DFT results

1. tetragonal NaCuC2 (space group P4/mmm, no. 123), +0.5% uniaxial deformation along [100]: r2SCAN+D4 lowest zone-center optical phonon frequency (negative if imaginary) 100.1 cm^-1
2. orthorhombic Al3As2P (space group Imm2, no. 44): PBEsol lowest zone-center optical phonon frequency (negative if imaginary) 92.40 cm^-1, average high-frequency dielectric constant 9.094, mean long-wavelength refractive index 3.016
3. GaSeF (space group P21/m): r2SCAN+D3(BJ) lowest zone-center optical phonon frequency (negative if imaginary) 59.76 cm^-1
4. tetragonal Pt5GaP (space group P4/mmm, no. 123): HSEsol lowest zone-center optical phonon frequency (negative if imaginary) 62.71 cm^-1